Computed values

1. Co5Pd [C2/m, no. 12]: r2SCAN Pd magnetic moment 0.31 μB
2. Sc5Pb3/AlGaSb2(001) Schottky contact: r2SCAN energy per unit interface area -0.39 J/m2
3. YPd5Si [P4/mmm]: r2SCAN resistivity–mean free path product along the worst axis 34.1 ×10⁻¹⁶ Ω m²
4. La3Rh4Al7 [C2/m, no. 12]: r2SCAN resistivity–mean free path product along the worst axis 38.5 ×10⁻¹⁶ Ω m²